r2SCAN+rVV10 run on C17H15ClO3S in #2 finished: energy separation between the two highest valence bands = 0.07 eV